MnNi2 (I4/mmm, #139) / DFT-r2SCAN / largest atomic moment: 3.53 μB / magnetisation: 0.00 T / size of the spin polarisation at Fermi level: 0.00 % / lead of parallel spins over the best other order: -30 meV per magnetic atom